Computed values

Within r²SCAN, the C 1s core level of zirconium carbosulfide MAX phase (reference: graphite, in space group 194) is found to have a binding energy from the Fermi level of 282.44 eV, a binding energy shift of -1.96 eV, an initial state part of the shift of -0.71 eV and a screening part of the shift of -1.25 eV. Sr2Cu2Ga in Immm, orthorhombic was studied in optB86b-vdW, where its density of states within about 0.2 eV of the Fermi level equals 0.610 states/eV per atom. Within r2SCAN+rVV10, Rb2Sn2O3 in R-3m, rhombohedral is found to have a bulk modulus of 33 GPa. MnAl3 in P63/mmc, hexagonal was studied in r2SCAN+rVV10, with independent particles, where its film's extinction coefficient k at 365 nm equals 3.53 and its film's refractive index n at 365 nm equals 2.53. Au2TiF6 in P-31m, trigonal was studied in r²SCAN, where its volume equals 14 Å³ per atom. Fe2Pd8Ge in C2/m, monoclinic was studied in r²SCAN, where its states at the Fermi level equals 0.48 per eV per atom. Within r2SCAN with HSE06 band edges, the titanium self-interstitial (Ti_{i}) in zirconium titanate in P2/c, monoclinic (remark: further charges may be stable) is found to have a transition level above valence band (+1/0) of 3.88 eV and a transition level below conduction band (+1/0) of 0.86 eV. Within r²SCAN, Ba7Ca5 in C2/m, monoclinic is found to have a plasma frequency of 1.59 eV, a rms Fermi velocity of 2.57 ×10⁵ m/s, a resistivity times mean free path of 54.0 ×10⁻¹⁶ Ω m², a lowest plasma frequency of 1.37 eV, a highest plasma frequency of 1.74 eV and a resistivity times mean free path along best axis of 47.4 ×10⁻¹⁶ Ω m². VNi2Al5 in I4/mmm, tetragonal was studied in r²SCAN, where its states at the Fermi level per eV per atom of its element (V 3d) equals 1.04, its states at the Fermi level per eV per atom of its element (Ni 3d) equals 0.32 and its states at the Fermi level per eV per atom of its element (Al 3p) equals 0.15. Within r2SCAN+U+rVV10, Tl2CuBr4 in P4/mmm, tetragonal is found to have an energy above hull of 43 meV/atom, a density of 5.64 g/cm³ and a formation energy with spin-orbit coupling of -0.649 eV/atom. Within r²SCAN, TaNbGe2As2 in P4mm, tetragonal is found to have a permittivity at 633 nm (ε1) of 20 and a permittivity at 633 nm (ε2) of 16. Within r²SCAN, Sr2GdRuO6 in I4/m, tetragonal is found to have an electron density of states mass of 1.7 m_e, an effective density of conduction states at 300 K of 5.4e+19 per cm³, a distance to the next conduction band of its spin of 0.41 eV, a hole mass of 4.5 m_e, a hole density of states mass of 8.1 m_e and an effective density of valence states at 300 K of 5.8e+20 per cm³. Within rVV10, CuAsSeTe in R-3m, rhombohedral (remark: doubtful: the gap is so narrow that the bands may be crossed or inverted) is found to have a computed band gap of 0.1 eV. Within r²SCAN, Ti3Zn2Al2 in Cmmm, orthorhombic is found to have a plasma frequency of 2.36 eV, a rms Fermi velocity of 2.55 ×10⁵ m/s, a resistivity times mean free path of 24.4 ×10⁻¹⁶ Ω m², a lowest plasma frequency of 1.41 eV, a highest plasma frequency of 3.15 eV and a resistivity times mean free path along best axis of 14.6 ×10⁻¹⁶ Ω m². a film of cubic CoSi2(111) on tetragonal LuPO4(110) was studied in r2SCAN+rVV10 with HSE06 band edges (remark: this method failed a lab check: a barrier's change between two metals on one substrate), where its electron barrier equals 3.56 eV and its hole barrier equals 4.73 eV. LaBiPuO2 in I4mm, tetragonal was studied in r²SCAN, where its sizes of spin moments (with spin-orbit coupling, Pu) equals 4.09 μB. Within r2SCAN+U+rVV10, Tl4MnCl6 in P4/mnc is found to have an energy above hull of 9 meV/atom, a density of 5.91 g/cm³ and a formation energy with spin-orbit coupling of -1.232 eV/atom. Ca3Sb2S4Te2 in R-3m, rhombohedral (+0.75% biaxial strain in the (0001) plane) was studied in HSE06+D3(BJ), where its computed smallest direct gap equals 1.313 eV, its energy relative to the unstrained cell equals 0.921 meV/atom and its mean in-plane stress, positive in tension equals 0.783 GPa. Sc3Mg2Ru in Cmmm, orthorhombic was studied in r²SCAN, where its formation energy equals -0.3 eV per atom. Within r²SCAN, RbH2PO4·H2O in P21/c, monoclinic is found to have a gap slope with pressure of 154 meV/GPa, a computed gap slope with log volume of -3.15 eV, a computed least direct gap slope with log volume of -3.53 eV and a hydrostatic bulk modulus of 20.4 GPa. Within r2SCAN+rVV10, cubic LaNi2(111) on a hexagonal Ti2GaC(0001) substrate is found to have a work of separation of 2.96 J/m², a shortest distance across of 2.43 Å and a contact potential of -1.25 eV. Within r2SCAN+rVV10, Ca6As2PCl3 in C2/m, monoclinic is found to have an electron effective mass of 0.48 electron masses. ZnIn2Te2Se2 in P1, triclinic was studied in r2SCAN+rVV10, where its electron effective mass equals 0.15 electron masses. Be2SiC2 in P-4m2, tetragonal was studied in r2SCAN+rVV10, where its shear modulus equals 232 GPa and its Young's modulus equals 515 GPa.